DFT results

## SnSr₃S (No. 62)
GGA-PBE results
density: 4.01 g/cm³
energy above competing phases: 113 meV/atom
cohesive energy: 3.34 eV/atom
states at Fermi level: 0.05 per eV per atom